Simulation summary

crystal	space group	case	theory	remark	result
m-HfO2	-	(In_Hf–Sc_Hf) defect complex	r2SCAN meta-GGA	-	lowest obtained energy ΔE_min at 4.54 Å defect spacing and charge -2, measured from the closest-pair configuration -0.04 eV
Ag2RuF6	C2/m	-	r2SCAN meta-GGA	has imaginary modes	phonon ω_min (imaginary modes negative) -15 cm-1; highest phonon frequency ω_max 632 cm-1; maximum ωLO(Γ) 632 cm-1
LaNi2As2	P4/nmm	-	r2SCAN meta-GGA	-	plasma frequency 3.7 eV; RMS Fermi speed 0.48 ×10⁶ m/s; D(EF) including both spins 0.38 per eV per atom; electron-phonon interaction constant λel-ph 1.05; transport e-ph coupling strength (λtr) 0.91; phonon energy at which the cumulative transport electron-phonon coupling reaches half its total 5.8 meV
Co3Cu3H2	P-3m1	-	r2SCAN meta-GGA	-	G 74 GPa; elastic modulus (E) 194 GPa